{"compound": "electron-doped Br/Si6/CH3 (1.2e13 cm⁻²)", "method": "VASP (PBE, rigid bands)", "band gap change due to the Stark effect [meV]": -51, "V_gate [V]": 0.868, "capacitance-equivalent thickness (CET) [nm]": 1.61}
{"compound": "Mg2Ti3B2O4", "space_group": "P-6m2", "method": "DFT (r2SCAN)", "E_f [eV per atom]": -2.4}
{"compound": "potassium nickel hydride K2NiH6", "space_group": "Fm-3m", "method": "DFT (r2SCAN)", "partial charge on hydrogen from Bader analysis [e]": -0.34}
{"compound": "Au-Ag-Cd compound AuAg2Cd", "space_group": "P-3m1", "method": "DFT (PBEsol)", "calculated density [g/cm^3]": 12.54, "average nearest-neighbour interatomic distance [angstrom]": 2.889, "a-axis length [angstrom]": 2.914, "c lattice constant [angstrom]": 9.457, "mean bond length between the Cd site and its 12 nearest neighbours [angstrom]": 2.919}